Formula, Symmetry, Theory, Hole mass (harmonic mean over directions) [m_e]
CdZn₂SSe₂, I-4m2, mBJ, 0.451